[r2SCAN] CsTlGeF6 (space group P312): valence-band hole effective mass within the ab plane = 4.6 m_0, mh* along c = 30 m_0
[r2SCAN+rVV10] Ca4CdSe5 (space group R-3m): valence-band hole effective mass within the ab plane = 0.71 m_0, mh* along c = 0.89 m_0
[r2SCAN+rVV10] C12H18MoS6 (space group P-1): effective mass of holes in a direction inclined at 11° to [101] = 11 m_0, effective mass of holes in a direction inclined at 28° to [10−1] = 15 m_0
[r2SCAN+rVV10] ordered Mg0.5Hg0.5SnAs2 (space group I-4): valence-band hole effective mass within the ab plane = 0.47 m_0, mh* along c = 0.44 m_0
[r2SCAN+rVV10] K2SrCdBi2 (space group Pmc21): mh* along c = 0.30 m_0, mh* along a = 0.40 m_0, hole effective mass along [010] = 2.4 m_0
[r2SCAN+rVV10] C2H5K2NO5S2 (space group P21/c): hole effective mass along [010] = 20 m_0, effective mass of holes in a direction inclined at 16° to [10−1] = 20 m_0, mh* along [101] = 25 m_0
[r2SCAN+rVV10] Tl2HgZrCl6 (space group R3): valence-band hole effective mass within the ab plane = 11 m_0, mh* along c = 4.7 m_0
[r2SCAN+rVV10] RbKMoS4 (space group P21/m): hole effective mass along [010] = 0.70 m_0, effective mass of holes at 3° to the a-axis = 1.2 m_0, m* of holes at 3° from the normal to (001) = 28 m_0
[r2SCAN+rVV10] Zn5In2Te8 (space group I-4m2): valence-band hole effective mass within the ab plane = 0.61 m_0, mh* along c = 0.57 m_0
[r2SCAN+rVV10] Rb2PbCeSe4 (space group P2/m): effective mass of holes at 7° to the a-axis = 0.48 m_0, hole effective mass along [010] = 1.5 m_0, m* of holes at 7° from the normal to (001) = 3.5 m_0
[r2SCAN+rVV10] BaAg2GeSe2S2 (space group C2): hole effective mass along [010] = 0.35 m_0, mh at 18° to [001] = 0.36 m_0, hole effective mass at 18° from the a* axis = 0.74 m_0
[r2SCAN+rVV10] Rb2PuI4Br2 (space group C2/m): hole effective mass along [010] = 0.60 m_0, mh at 2° to [001] = 1.2 m_0, hole effective mass at 2° from the a* axis = 13 m_0
[r2SCAN] Li3Dy2TmSe6 (space group C2/m): hole effective mass perpendicular to the ab plane = 0.36 m_0, mh* along a = 1.8 m_0, hole effective mass along [010] = 1.8 m_0
[r2SCAN] Rb5SbO5 (space group C2): mh* along c = 2.1 m_0
[r2SCAN+U] CoIn2GeO6 (space group R3): valence-band hole effective mass within the ab plane = 3.3 m_0, mh* along c = 5.9 m_0
[r2SCAN+U] Mn11Fe(PO4)12 (space group Pm): hole effective mass along [010] = 0.64 m_0, m* of holes at 3° from the normal to (001) = 6.0 m_0, effective mass of holes at 3° to the a-axis = 16 m_0